We ran HSEsol on AgCuB2S4 (P222_1, no. 17) and found that its unit-cell volume (Z = 2) is 236.6 Å³ and its volume per atom is 14.79 Å³. We ran DFT (LDA) on SrCu2O2 (I4_1/amd, no. 141) and found that its volume of the unit cell (Z = 4) is 274.0 Å³ and its volume per atom is 13.70 Å³. When Sr2ScNbO6 (Pmm2, no. 25) is calculated with rSCAN, the unit-cell volume (10 atoms) is 133.6 Å³. We ran DFT-r2SCAN on LaPd2Al4Si (P4/nmm) and found that its unit-cell volume is 296.2 Å³ and its number of atoms in the cell is 16. When SrGaSi (P-6m2, no. 187) is calculated with AM05, the volume of the unit cell (3 atoms) is 69.86 Å³ and the volume per atom is 23.29 Å³. We ran DFT-HSE06 on Bi3InTa4O16 (P1, no. 1) and found that its unit cell volume is 316.1 Å³ and its number of atoms in the cell is 24. When ScIrCoIn (F-43m, no. 216) is calculated with SevenNet-l3i5 (machine-learned potential), the unit cell volume is 259.0 Å³, the number of formula units Z is 4 and the volume per atom is 16.18 Å³. We ran DFT-r2SCAN on BaTiTeO6 (P312, no. 149) and found that its conventional cell volume (Z = 1) is 136.0 Å³. We ran DFT-r2SCAN on NaCoAsO4 (R-3) and found that its unit-cell volume (hexagonal axes) is 569.5 Å³, its number of atoms in the cell is 42 and its volume per atom is 13.56 Å³. When Mo2Ni3Ir3 (P-6m2) is calculated with DFT-r2SCAN, the unit cell volume is 105.5 Å³ and the number of atoms in the cell is 8. When La4Ag3AuSi4 (Imm2) is calculated with PET-OMAD-S (machine-learned potential), the conventional cell volume (Z = 2) is 536.8 Å³. When Ir3RhAl4 (P2/m, no. 10) is calculated with DFT-PBEsol, the unit-cell volume (8 atoms) is 109.7 Å³. We ran r2SCAN+SOC on NbSi5C6 (P3m1) and found that its volume of the unit cell is 131.8 Å³, its number of formula units Z is 1 and its volume per atom is 10.98 Å³. When KCdP (P6_3/mmc, no. 194) is calculated with DFT-HSE06, the cell volume V is 169.3 Å³ and the number of atoms in the cell is 6. We ran DFT-PBEsol on PtMoO4 (Pnc2) and found that its unit-cell volume is 135.7 Å³, its number of formula units Z is 2 and its volume per atom is 11.31 Å³. We ran DFT-r2SCAN on ZrAu4Zn3 (P4/mmm, no. 123) and found that its unit cell volume is 134.6 Å³ and its number of atoms in the cell is 8. We ran DFT-r2SCAN on VFeIr6 (P4/mmm, no. 123) and found that its volume of the unit cell is 110.5 Å³ and its number of formula units Z is 1. When MgCdSn2P2As2 (P1) is calculated with DFT-HSE06, the conventional cell volume is 212.5 Å³ and the number of atoms in the cell is 8. We ran r2SCAN+SOC on Cs2CuAuCl6 (I4/mmm, no. 139) and found that its unit-cell volume is 567.0 Å³ and its number of formula units Z is 2. When Cs2O6BrCl (Cm, no. 8) is calculated with SevenNet-l3i5 (machine-learned potential), the unit cell volume is 438.5 Å³ and the number of formula units Z is 2. We ran r2SCAN+rVV10 on ilmenite cadmium metatitanate and found that its unit cell volume (hexagonal axes) is 351.3 Å³, its number of formula units Z is 6 and its volume per atom is 11.71 Å³. When Bi4S4ICl3 (P3m1, no. 156) is calculated with r2SCAN+D3(BJ), the unit cell volume is 357.5 Å³, the number of formula units Z is 1 and the volume per atom is 29.80 Å³. When wurtzite aluminium arsenide (P6_3mc, no. 186) is calculated with PBE+D3(BJ), the unit cell volume (4 atoms) is 91.09 Å³. When GaAl2Sb3 (Imm2, no. 44) is calculated with MACE-MPA-0 (machine-learned potential), the unit-cell volume (Z = 2) is 358.6 Å³. We ran Stillinger-Weber (force field) on Hg3SeTe2 (I-4m2, no. 119) and found that its cell volume V (Z = 2) is 381.3 Å³ and its volume per atom is 31.78 Å³. When R-diniobium pentoxide (C2/m, no. 12) is calculated with DFT-PBE, the conventional cell volume (14 atoms) is 200.2 Å³. When InGaPAs (P2221) is calculated with DFT-PBEsol, the cell volume V is 191.5 Å³ and the number of atoms in the cell is 8. We ran DFT-r2SCAN on ZnWO4 (P2/c) and found that its unit-cell volume (12 atoms) is 131.5 Å³ and its volume per atom is 10.96 Å³. When C18H12N4 (P-1) is calculated with HSE06+D3, the volume of the unit cell (34 atoms) is 368.5 Å³. We ran DFT-r2SCAN on Nd3Mg4Ga4 (Immm) and found that its unit cell volume is 506.9 Å³, its number of atoms in the cell is 22 and its volume per atom is 23.04 Å³. We ran r2SCAN+rVV10 on Y2RuTe2 (I-42d) and found that its unit-cell volume (Z = 4) is 515.4 Å³. We ran DFT-r2SCAN on HgCd2Se3 (Cc, no. 9) and found that its volume of the conventional unit cell is 697.8 Å³ and its number of formula units Z is 4.